GFN1-xTB (tight binding) predicts that B3N4Sc (Pm) has a cell volume V (Z = 1) of 61.80 Å³ and a volume per atom of 7.725 Å³. r²SCAN predicts that Ca2LaPdPt2Sn3 (Amm2) has a cell volume V of 409.5 Å³, a number of atoms in the cell of 18 and a volume per atom of 22.75 Å³. PBEsol predicts that Ag4Al (I4/m) has a cell volume V (Z = 2) of 163.1 Å³. r2SCAN+rVV10 predicts that C2Cs (R-3m) has a cell volume V (hexagonal axes, Z = 12) of 1290 Å³ and a volume per atom of 35.84 Å³. LDA predicts that Y2Pt3AuAl2 (P3m1) has a cell volume V (Z = 1) of 145.7 Å³ and a volume per atom of 18.21 Å³. r2SCAN+rVV10 predicts that Cl6PaSr (R-3) has a cell volume V (hexagonal axes, Z = 3) of 734.9 Å³. PBEsol gives Au8AgPb2 (C2/m) a cell volume V (Z = 2) of 429.6 Å³. PBEsol gives ordered Ge0.25Si0.75C (P3m1) a cell volume V of 86.41 Å³ and a number of atoms in the cell of 8. HSE06 predicts that CdZr4 (I4/mmm) has a cell volume V of 227.3 Å³ and a number of atoms in the cell of 10. rev-vdW-DF2 gives AlGa7Se7Te (P3m1) a cell volume V of 411.4 Å³ and a number of formula units Z of 1. r2SCAN+rVV10 gives K3PtAu3 (Cmcm) a cell volume V (28 atoms) of 759.4 Å³. PET-OMat-S (machine-learned potential) predicts that La3InC (Pm-3m) has a cell volume V (Z = 1) of 144.0 Å³. HSE06+D3 predicts that SnSr2 (Pnma) has a cell volume V (12 atoms) of 425.3 Å³ and a volume per atom of 35.44 Å³. PBE+D3(BJ) gives MoReS3Se (P3m1) a cell volume V (Z = 1) of 107.3 Å³. PBEsol gives GaPbIO6 (P312) a cell volume V (9 atoms) of 124.8 Å³. PBEsol gives AcOBr (P4/nmm) a cell volume V (Z = 2) of 135.0 Å³. r²SCAN gives γ-molybdenum monocarbide (P-6m2) a cell volume V of 20.68 Å³, a number of atoms in the cell of 2 and a volume per atom of 10.34 Å³. r2SCANh gives L21 AlCu2Mn a cell volume V (Z = 4) of 207.8 Å³. HSE06 predicts that Cl6Fr2Te (Fm-3m) has a cell volume V of 1286 Å³, a number of formula units Z of 4 and a volume per atom of 35.73 Å³. PBEsol+U predicts that ClLiO6Pt (P312) has a cell volume V of 94.21 Å³, a number of formula units Z of 1 and a volume per atom of 10.47 Å³. PET-OMat-S (machine-learned potential) predicts that MgHg2Se2Te (Imm2) has a cell volume V (Z = 2) of 379.7 Å³ and a volume per atom of 31.64 Å³. r²SCAN predicts that Hf4AuInN2 (P-6m2) has a cell volume V of 130.5 Å³ and a number of atoms in the cell of 8. r²SCAN gives AlGe3MoN5 (P-1) a cell volume V of 988.0 Å³, a number of formula units Z of 8 and a volume per atom of 12.35 Å³. r²SCAN gives Li2EuTa2O7 (I4/mmm) a cell volume V of 283.2 Å³ and a number of atoms in the cell of 24.